r2SCAN+rVV10 gives La6As3P2O (C2/m) an average QTAIM atomic volume of La of 22.7 Å³, an average QTAIM atomic volume of As of 33.8 Å³, an average QTAIM atomic volume of P of 31.6 Å³ and an average QTAIM atomic volume of O of 19.3 Å³. r2SCAN gives TaB2 (I41/amd) a ħω_ph at 50% of cumulative ρ(77 K) of 17 meV.